Rh9FeW2 (P4/mmm) was studied in r²SCAN, where its Fermi-level DOS including spin-orbit effects equals 0.56 per eV per atom and its cohesive energy per atom with spin-orbit coupling (SOC) equals 5.81 eV per atom.
Within r²SCAN, Y2Cu3AuGe4 (P-4m2) is found to have a Fermi-level DOS including spin-orbit effects of 0.36 per eV per atom.